Computed values

formula  symmetry  system  theory  remark  result  measured
α-BaSn(PO4)2  -  hydrogen at an interstitial site (H_i), in the growth that favours it most  r²SCAN with HSE06 band edges  -  energy of defect formation with the Fermi level at the gap centre 0.83 eV  -
ZrW3Zn  P4/nmm, No. 129  -  r2SCAN  -  density ρ 13.93 g/cm³; energy above the convex hull of competing phases 63 meV per atom; cohesive energy Ec 6.30 eV per atom; DOS at EF 0.40 per eV per atom  -
GeSi3  P-4m2, No. 115  -  HSE06  -  enthalpy of formation 0.01 eV per atom  -
La2Pt4InGe3  P-4m2, No. 115  -  r2SCAN  -  average volume per atom 20.2 Å3/atom  -
Cs3Pm2TmTe6  C2/m, No. 12  -  r²SCAN+rVV10  -  first-neighbor distance r(Tm–Te) 3.07 Å; first-neighbor distance r(Pm–Te) 3.16 Å; first-neighbor distance r(Cs–Te) 3.76 Å  -
2H-tungsten diselenide  -  thulium replacing tungsten (Tm_W)  r²SCAN+rVV10 with HSE06 band edges  further charges may be stable  unpaired electron count excluding 4f shells at charge 0 1; unpaired electron count excluding 4f shells at charge -1 0.00  -
cubic LaPt2 (111)/cubic lithium oxide (111) contact  -  -  r²SCAN+rVV10 with HSE06 band edges  this method failed a lab check: a barrier's change between two metals on one substrate  ΦBn 1.52 eV; ΦBp 5.15 eV  -
K3TmY2S6  C2/m, No. 12  -  r²SCAN+rVV10  4f levels left out  ΔE_hull 1 meV per atom; density ρ 3.60 g/cm³  -
Ti2FeIr2CuIn2  P-4m2, No. 115  -  r2SCAN  -  mean net atomic charge of Ti from Bader analysis 1.45 e; mean net atomic charge of Fe from Bader analysis -0.06 e; mean net atomic charge of Ir from Bader analysis -1.71 e; mean net atomic charge of Cu from Bader analysis -0.23 e; mean net atomic charge of In from Bader analysis 0.41 e  -
Ag2CdBr2I2  P1, No. 1  -  PET-OMat-S (machine-learned potential)  -  enthalpy of formation -0.62 eV per atom  -
52SnO2·48ZnO glass  -  -  r²SCAN+rVV10  a learned potential made the glass  mean Born effective charge (BEC) on oxygen atoms -2.06 e; mean Born effective charge (BEC) on tin atoms 3.99 e; mean Born effective charge (BEC) on zinc atoms 2.20 e  -
L10 NiCu  P4/mmm, No. 123  -  r2SCAN  -  g(EF) 0.92 per eV per atom  -
SnPbSi2  R3m, No. 160  -  HSE06  -  density of states within about 0.4 eV of the Fermi energy 0.145 states/eV per atom  -
Au3CuSn3  R-3, No. 148  -  r2SCAN  -  unit cell dimension a 7.894 Å; unit-cell edge length c 17.22 Å; density ρ 10.83 g/cm³; average nearest-neighbor distance 2.718 Å  -
YAuSi  Pnma, No. 62  neutral oxygen at an interstitial site (O_i), 24-atom cell  PBEsol  -  density of states within about 0.4 eV of the Fermi energy 0.379 states/eV per atom  -
BaSr3Zr4Se12  Pm, No. 6  -  r2SCAN  -  density ρ 5.34 g/cm³; energy above the convex hull of competing phases 10 meV per atom; cohesive energy Ec 4.93 eV per atom  -
substitutional As at the SiO2/Si(001) interface, Si site, rough interface model  -  1.69×10¹⁴ per cm²  r2SCAN  another sort of site lies lower; a nearly equal site gives another shift; includes band bending; an idealized interface; this method failed its lab check  dopant-induced potential step at the SiO2/Si interface (positive when SiO2 bands rise relative to Si) -0.42 eV  -
Ag4Se2S  C2/m, No. 12  -  r2SCAN  -  imaginary part of the dielectric constant due to interband transitions at 3 eV 5.6; imaginary part of the dielectric constant due to interband transitions at 5 eV 9.2  -
Sr2Sb2O4BrCl  Pm, No. 6  1 + 1 superlattice  r2SCAN  -  hole eff. mass (directional harmonic avg.) 1.215 m_0  -
nickel disulfide  Pnnm, No. 58  double counting: fixed, bands: r2scan, kelvin: 600  r²SCAN+DMFT at 600 K with a fixed double counting, paramagnetic  -  Eg (DMFT, paramagnetic) 0.0 eV; largest long-time local moment (z component, paramagnetic DMFT) 0.48 μ_B; maximum instantaneous local moment along a single axis (DMFT) 1.12 μ_B  NiS2 (vaesite, Pa-3): band gap 0.27 eV (300 K, approximate value)
VAu6Ag  P4/mmm, No. 123  neutral vacant gold site (Va_Au) (next to 4 Ag and 8 Au), 32-atom cell, from the pure elements  r²SCAN+rVV10  doubtful: it includes the strain energy of another functional's geometry  E_f 0.75 eV  -
Ba2Pd2Zn15  R-3m, No. 166  -  r2SCAN  -  n(Ba 5p) per atom summed over filled states 6.0; occupied Ba 5p band center relative to the Fermi level -13.16 eV; n(Pd 4d) per atom summed over filled states 9.6; occupied Pd 4d band center relative to the Fermi level -2.93 eV; n(Zn 3d) per atom summed over filled states 10; occupied Zn 3d band center relative to the Fermi level -7.51 eV  -
LiAg3Au3  P63/m, No. 176  -  r2SCAN  -  average volume per atom 17.0 Å3/atom  -
Ba2Zn4In3Ge  P-4m2, No. 115  -  r2SCAN  -  volume-normalised absorption cross-section of a small spherical particle in water over 400–700 nm 17 μm²/μm³; volume-normalised absorption cross-section of a small spherical particle in water over 700–1350 nm 6.5 μm²/μm³  -